DFT results

| crystal | space group | method | powder d [pm/V] | largest d with pump and harmonic polarised alike [pm/V] | Miller ratio [pm/V] |
|---|---|---|---|---|---|
| rhombohedral MgZnSeS | R3m | r2SCAN | 7.01 | 10.2 | 0.115 |